First-principles data

formula & space group & method & unit cell volume [Å³] & number of formula units Z \\
\hline
GaAlN$_2$ & No. 129 & MACE-MPA-0 (machine-learned potential) & 72.32 & 2 \\